DFT results

## cesium silver chloride (CsAgCl2) (P4/nmm, tetragonal)
rev-vdW-DF2 results
unit cell volume (8 atoms): 246.6 Å³

## intermetallic Be12Pt (I4/mmm, tetragonal)
r2SCAN results
unit cell volume: 218.4 Å³
number of atoms in the cell: 26
volume per atom: 8.401 Å³

## alpha-quartz BeF2 (P3121, trigonal)
r2SCAN+rVV10 results
conventional cell volume: 94.14 Å³
number of formula units Z: 3

## scandium indium yttrium nitride (Sc2In2YN5) (R-3m, rhombohedral)
r2SCAN results
volume of the unit cell (hexagonal axes, 30 atoms): 375.5 Å³
volume per atom: 12.52 Å³

## vanadium nickel platinum silicide (V2NiPt3Si6) (Fmm2, orthorhombic)
PET-OMat-S (machine-learned potential) results
unit cell volume (Z = 4): 750.8 Å³

## CrYPoO6 (P-31c, trigonal)
r2SCAN results
volume of the unit cell (18 atoms): 232.0 Å³

## nickel platinum silicide (NiPt2Si4) (R-3m, rhombohedral)
r2SCAN results
cell volume (hexagonal axes): 312.9 Å³
number of formula units Z: 3

## Nb12KC8Se8 (P-3m1, trigonal)
r2SCAN results
conventional cell volume (29 atoms): 518.2 Å³

## Laves phase Cu3Mg2Si
PBEsol results
unit-cell volume (Z = 2): 167.6 Å³
volume per atom: 13.96 Å³

## Zn3GaAlSe6 (R3m)
BEEF-vdW results
volume of the conventional unit cell (hexagonal axes, 33 atoms): 794.5 Å³

## Cs2SeF4Cl2 (I4/m, tetragonal)
PBEsol results
unit cell volume: 511.7 Å³
number of atoms in the cell: 18

## Nb4Hf2B3C2 (C2, monoclinic)
PET-OMat-S (machine-learned potential) results
unit cell volume (22 atoms): 295.3 Å³
volume per atom: 13.42 Å³

## Rh4Ti4As3P (P-43m, cubic)
vdW-DF3-opt2 results
cell volume V: 198.3 Å³
number of formula units Z: 1

## MoNa3O4Cl (P4/nmm, tetragonal)
r2SCAN results
unit cell volume: 297.0 Å³
number of formula units Z: 2

## sodium calcium iodide (Na2Ca3I8) (C2/m, monoclinic)
HSE06 results
unit cell volume (26 atoms): 1108 Å³

## L10 AuAg (P4/mmm, tetragonal)
MACE-MPA-0 (machine-learned potential) results
conventional cell volume: 35.94 Å³
number of atoms in the cell: 2